{"compound": "monoclinic FeNbO4", "space_group": "#13", "system": "for T = 600 K", "method": "r2SCAN+U", "lattice thermal conductivity κL of an individual 100 nm crystallite along the a axis [W/(m·K)]": 3.7, "lattice contribution to the thermal conductivity along b within one grain of size 100 nm [W/(m·K)]": 2.5, "intragranular κ_lat along the c axis (grain size 100 nm) [W/(m·K)]": 4.3}
{"compound": "CuF6Sn", "space_group": "#2", "system": "for T = 300 K", "method": "DFT (r2SCAN)", "lattice thermal conductivity κL of an individual 100 nm crystallite along the a axis [W/(m·K)]": 3.5, "lattice contribution to the thermal conductivity along b within one grain of size 100 nm [W/(m·K)]": 2.9, "intragranular κ_lat along the c axis (grain size 100 nm) [W/(m·K)]": 4.4}
{"compound": "BrO12Sr5V3", "space_group": "#176", "system": "for T = 300 K", "method": "DFT (r2SCAN)", "lattice thermal conductivity κL of an individual 100 nm crystallite along the a axis [W/(m·K)]": 0.84, "lattice contribution to the thermal conductivity along b within one grain of size 100 nm [W/(m·K)]": 0.84}
{"compound": "CsF3OV", "space_group": "#55", "system": "for T = 300 K", "method": "r2SCAN+U", "lattice thermal conductivity κL of an individual 100 nm crystallite along the a axis [W/(m·K)]": 0.60, "lattice contribution to the thermal conductivity along b within one grain of size 100 nm [W/(m·K)]": 0.47}